Cs2ThCl4IBr (Cm, No. 8) was studied in r2SCAN+rVV10+SOC, where its unit cell volume equals 652.1 Å³, its number of formula units Z equals 2 and its volume per atom equals 36.23 Å³.
ScPb2TaO6 (Amm2, No. 38) was studied in TPSS, where its cell volume equals 277.9 Å³ and its number of atoms in the cell equals 20.
Within EAM (force field), CuMo8 (I4/mmm, No. 139) is found to have a cell volume V of 277.6 Å³ and a number of atoms in the cell of 18.
Within r²SCAN, Mg2Si (Fm-3m) is found to have a cell volume (Z = 4) of 253.4 Å³.
MnTa (Pmmn, No. 59) was studied in CHGNet 0.3.0 (machine-learned potential) (remark: not the ground state; doubtful: it relaxed to a cell whose proportions differ from the given one's by over 8%), where its unit cell volume (Z = 2) equals 60.27 Å³ and its volume per atom equals 15.07 Å³.
Within PET-OMat-S (machine-learned potential), MgCu2-type Ni2Y is found to have a volume of the conventional unit cell of 367.6 Å³ and a number of atoms in the cell of 24.
Sr2Rh4GaGe3 (P-4m2) was studied in r²SCAN, where its cell volume V equals 187.0 Å³ and its number of formula units Z equals 1.
Within r²SCAN, Na2Mn2TiS6 (C2/m, No. 12) is found to have a volume of the conventional unit cell of 439.6 Å³ and a number of formula units Z of 2.
Within PBE+D3(BJ), TaSnSe4 (P2/m, No. 10) is found to have a cell volume of 145.2 Å³, a number of atoms in the cell of 6 and a volume per atom of 24.21 Å³.
Within r²SCAN, Li2Hf4Sb4ON (P2/m) is found to have a unit cell volume (Z = 1) of 231.2 Å³.
Within PBEsol, K3O4Cl (I4/mmm, No. 139) is found to have a conventional cell volume (Z = 2) of 326.9 Å³.
Within r²SCAN, Sr2MgZrS5 (Cmc21) is found to have a cell volume of 854.3 Å³ and a number of formula units Z of 4.